Simulation summary

At the PET-OMat-S (machine-learned potential) level, AlCl2 in Pnna shows a unit cell volume (Z = 8) of 831.6 Å³ and a volume per atom of 34.65 Å³.